Crystal & Space group & Functional & Result \\
\hline
BaSc(BO3)2 & R-3 & r²SCAN & relative change in magnetic moment per unit volumetric strain, (dM/M)/(dV/V) 0.13; bulk modulus of elasticity 75.7 GPa \\
BaSc2As2 & I4/mmm & r²SCAN+rVV10 & relative change in magnetic moment per unit volumetric strain, (dM/M)/(dV/V) 0.27; bulk modulus of elasticity 46.9 GPa \\
LaYCr2C3 & Cm & r²SCAN & relative change in magnetic moment per unit volumetric strain, (dM/M)/(dV/V) 5.19; bulk modulus of elasticity 132 GPa \\
V6InSn & Pm-3 & r²SCAN & relative change in magnetic moment per unit volumetric strain, (dM/M)/(dV/V) 2.06; bulk modulus of elasticity 113 GPa \\
Mn3Fe5 & Pmm2 & r²SCAN & relative change in magnetic moment per unit volumetric strain, (dM/M)/(dV/V) 0.88; bulk modulus of elasticity 111 GPa \\
Na5Fe3F14 & P4/mnc & r²SCAN+U & relative change in magnetic moment per unit volumetric strain, (dM/M)/(dV/V) 0.00; bulk modulus of elasticity 44.5 GPa \\
V4Cr3Fe & P4/mmm & r²SCAN & relative change in magnetic moment per unit volumetric strain, (dM/M)/(dV/V) 4.13; bulk modulus of elasticity 117 GPa \\
La6InSb & P4/mmm & r²SCAN & relative change in magnetic moment per unit volumetric strain, (dM/M)/(dV/V) 13.4; bulk modulus of elasticity 41.6 GPa \\
Y2Zn3 & Cmcm & r²SCAN & relative change in magnetic moment per unit volumetric strain, (dM/M)/(dV/V) -0.44; bulk modulus of elasticity 66.8 GPa \\
Sr6FeTi3O14 & P4mm & r²SCAN+U & relative change in magnetic moment per unit volumetric strain, (dM/M)/(dV/V) 0.25; bulk modulus of elasticity 150 GPa \\
Mn2Co2Pd2GaAl & P-4m2 & r²SCAN & relative change in magnetic moment per unit volumetric strain, (dM/M)/(dV/V) 0.49; bulk modulus of elasticity 157 GPa \\
V2CoIr2CuAl2 & P-4m2 & r²SCAN & relative change in magnetic moment per unit volumetric strain, (dM/M)/(dV/V) 0.06; bulk modulus of elasticity 221 GPa \\
AgNiSe2 & R-3m & r²SCAN & relative change in magnetic moment per unit volumetric strain, (dM/M)/(dV/V) 1.53; bulk modulus of elasticity 82.5 GPa \\
NbFe9Al2 & P4/mmm & r²SCAN & relative change in magnetic moment per unit volumetric strain, (dM/M)/(dV/V) 0.89; bulk modulus of elasticity 165 GPa \\
Nb3Mn8Zn & Cm & r²SCAN & relative change in magnetic moment per unit volumetric strain, (dM/M)/(dV/V) 1.79; bulk modulus of elasticity 89.8 GPa \\
Ta4WCr & P4/mmm & r²SCAN & relative change in magnetic moment per unit volumetric strain, (dM/M)/(dV/V) 6.14; bulk modulus of elasticity 218 GPa \\
BaNi5Sn2 & Immm & r²SCAN & relative change in magnetic moment per unit volumetric strain, (dM/M)/(dV/V) 21.3; bulk modulus of elasticity 93.2 GPa \\
LaRuAsF & P4/nmm & r²SCAN & relative change in magnetic moment per unit volumetric strain, (dM/M)/(dV/V) 3.14; bulk modulus of elasticity 114 GPa \\
Fe3Al & I4/mmm & r²SCAN & relative change in magnetic moment per unit volumetric strain, (dM/M)/(dV/V) 0.68 \\
MnFe3Al & P21/c & r²SCAN & relative change in magnetic moment per unit volumetric strain, (dM/M)/(dV/V) 0.80; bulk modulus of elasticity 124 GPa \\
BaSr2CaAg & P4/mmm & r²SCAN & relative change in magnetic moment per unit volumetric strain, (dM/M)/(dV/V) 0.08; bulk modulus of elasticity 17.0 GPa \\
Sc6O2N & R-3 & r²SCAN & relative change in magnetic moment per unit volumetric strain, (dM/M)/(dV/V) -0.09; bulk modulus of elasticity 108 GPa \\
Ba3Al2 & Cmmm & r²SCAN & relative change in magnetic moment per unit volumetric strain, (dM/M)/(dV/V) 0.74; bulk modulus of elasticity 17.6 GPa \\
Ni2PtGa & P4/mmm & r²SCAN & relative change in magnetic moment per unit volumetric strain, (dM/M)/(dV/V) 1.15; bulk modulus of elasticity 211 GPa \\